When Al2ScCu3O6 in No. 12 is calculated with PET-MAD-S 1.6 (machine-learned potential), the shear modulus (Hill average) is 74.69 GPa, the Young's modulus (Hill average) is 195.1 GPa, the highest zone-centre vibration of the computed cell is 738.5 cm⁻¹, the energy of mixing from CuAlO2 and CuScO2 in the R-3m structure is 38.05 meV/atom, the Poisson's ratio (Hill average) is 0.306 and the longitudinal speed of sound in a polycrystal is 7.355 km/s.